formula	space group	case	experiment	method	calculated bandgap energy [eV]
Ba3IrO6	C2/m	+2.4% biaxial strain in the (010) plane	-	PBEsol0	2.33
AgZnInTe₃	Cm	-	-	G0W0 with spin-orbit coupling	0.99
RbAmTe₂	R3̄m	-	-	HSE	0.36
TaPtSi	P63mc	-	-	HSE	0.00
CuCoSe₆	P1̄	-	-	HSE	0.00
Zn2P2Se6	R-3	-	-	HSE	2.22
Ca6N2Se3	R-3c	-	-	r²SCAN	2.28
Ag3Ge5P6	I-43m	-	band gap 0.76 eV (single crystal, p-type)	r²SCAN	0.69
MgGa₂Te₄	Ama2	-	-	sX-LDA	0.63
Rb₂VF₄	I4/mmm	spins 120° spiral	-	HSE	3.16
In₃Al₂B₃P₈	P222	-1% biaxial strain in the (010) plane	-	HSE	1.14
YbCo₂Si₂	I4/mmm	-	-	HSE	0.00
Cs₃Mo₂Br₉	P6₃/mmc	-	-	HSE	3.30
Hf₂ZnGa	P4/mmm	-	-	r²SCAN	0.00
ScMo₅	C2/m	-	-	OFR2	0.00
MgZr3Ir2NiZn2	Amm2	-	-	HSE	0.00
NbIn	P4/mmm	-	-	r2SCAN+rVV10	0.00
CuCo₂Cr₆Se₁₂	C2/m	-	-	HSE	0.00
Mg2CdZnO4	P-4m2	-0.5% uniaxial strain along [001]	-	HSE	2.93
Rb₂TeBr₄	I4/mmm	on the lattice of Rb2SeBr4	-	GW (G0W0 from PBEsol)	3.80
TaOBr2Cl	C2/m	-	-	r2SCAN+rVV10	2.72
Gd₃NCl₆	P1̄	-	-	HSE	4.92
silver zinc tin sulfide (Ag₂ZnSnS₄)	I4̄2m	+0.5% biaxial strain in the (110) plane	-	RS-DDH	1.42
hexagonal SrNiO3	P63/mmc	-1.5% uniaxial strain along [1-100]	-	HSE	3.13
rubidium hexafluororuthenate(V) (RbRuF₆)	R3̄m	-	-	HSE	3.93
Rb₂Au₂P₂S₆	C2/m	-	-	r2SCAN+rVV10	1.95
RbTlVI6	P312	-	-	r2SCAN+U+rVV10	0.68
Rb₃Tl₃PuBr₈	R3̄m	-	-	HSE	1.08
Ta3SiS6	P63/mcm	-	-	r²SCAN	0.00
Mo₂Cr₃C₂	C2/m	+2.4% uniaxial strain along [100]	-	HSE	0.00
KCeVWO₆	Cm	-	-	HSE	1.17
SrPt₂CuSi₂	-	slab cut parallel to the (101̄0) plane, about 11 Å thick (on the ordered crystal's own axes), with Ni for the outermost Pt	-	HSE12	0.00